HSE06 predicts that Ag2 Cs5 O4 P1 in P-42m (carriers: holes) has a hole mass in HSE06, in the lightest direction of 0.62 mₑ, a hole mass in HSE06, in the heaviest direction of 1.97 mₑ, an assured density-of-states mass of the holes in HSE06 of 0.76 mₑ, a complexity factor of the holes in HSE06 of 0.9, an assured complexity factor of the holes in HSE06 of 0.9 and a least vertical distance from the holes' band to the next, near its edge, in HSE06 of 1.97 eV.